Computed values

r2SCAN+rVV10 gives the (103) surface of PbZrS3 (space group Pnma) an E_surf of 0.42 J/m². DFT-r2SCAN predicts that a (0001) slab of NiZr6As2 (space group P-62m) (terminated by Zr3As2 over Zr3Ni and, on the other side, terminated by Zr3Ni over Zr3As2) has a surface energy γ̄ (mean of top and bottom surfaces) of 1.87 J/m² and a mean surface stress (fxx + fyy)/2 (tension positive) of 2.0 N/m. DFT-r2SCAN gives AlCu4Ti (space group Cmmm) a g(EF) of 0.31 per eV per atom. r2SCAN+rVV10 gives Rb4Mg3Br10 (space group I4/mmm) a number of electrons in occupied 4p states per Rb atom of 6.0, a normalized first moment of the occupied Rb 4p projected density of states about the VBM of -9.35 eV, a number of electrons in occupied 4p states per Br atom of 5.8 and a normalized first moment of the occupied Br 4p projected density of states about the VBM of -1.44 eV. DFT-r2SCAN predicts that trirutile-type magnesium bismuthate has a second-order elastic constant C11 of 176 GPa, a second-order elastic constant C12 of 119 GPa, a second-order elastic constant C13 of 104 GPa, a second-order elastic constant C33 of 298 GPa, a second-order elastic constant C44 of 69.7 GPa and a second-order elastic constant C66 of 154 GPa. r2SCAN+rVV10 predicts that Pb(001) on a Mo2N(001) substrate has an interfacial work of separation of 1.77 J/m², a work of adhesion (capped at twice the metal surface energy) of 0.93 J/m², an equilibrium contact angle of 0 degrees and a separation between the metal and substrate slabs of 2.37 angstrom. r2SCAN+rVV10 predicts that trigonal MgI2(0001) on trigonal CaZn2P2(0001) has an interfacial work of separation of 0.316 J/m², a minimum atom–atom distance between film and substrate of 3.17 angstrom and an interface dipole barrier of -0.946 eV. r2SCAN+rVV10 with HSE06 band edges predicts that 1L-LaOCl/1L-PtTe2 (remark: this method failed a lab check: barrier for holes) has a valence band lineup (PtTe2 measured from LaOCl) of 3.54 eV. DFT-r2SCAN predicts that Mg4N2S (space group Cmcm) has a second-order elastic constant C11 of 252 GPa, a second-order elastic constant C12 of 26.4 GPa, a second-order elastic constant C13 of 32.9 GPa, a second-order elastic constant C22 of 222 GPa, a second-order elastic constant C23 of 67.9 GPa and a second-order elastic constant C33 of 200 GPa. DFT-PBEsol gives a (1 0 0) slab of Ag2B2SSe3 (space group C2) (d_slab = 9.0 Å) a surface electron affinity of 4.11 eV. r2SCAN+rVV10 gives ITZO glass (Zn:Sn:In = 64:31:5) (remark: a learned potential made the glass; this method failed its lab check; its conductivities tend to be low) a vibrational thermal conductivity at 100 K in the Allen–Feldman model of 0.454 W m-1 K-1, a vibrational thermal conductivity at 150 K in the Allen–Feldman model of 0.592 W m-1 K-1, a vibrational thermal conductivity at 200 K in the Allen–Feldman model of 0.686 W m-1 K-1, a vibrational thermal conductivity at 250 K in the Allen–Feldman model of 0.750 W m-1 K-1, a vibrational thermal conductivity at 400 K in the Allen–Feldman model of 0.848 W m-1 K-1 and a vibrational thermal conductivity at 500 K in the Allen–Feldman model of 0.877 W m-1 K-1. DFT-r2SCAN gives a (1 0 1) slab of Ga2IrSc3 (space group P4/mmm) (terminated by ScGa over ScIr) a perpendicular relaxation of the outermost gallium atoms away from the slab's central plane of -0.12 angstrom and a perpendicular relaxation of the outermost scandium atoms away from the slab's central plane of 0.02 angstrom.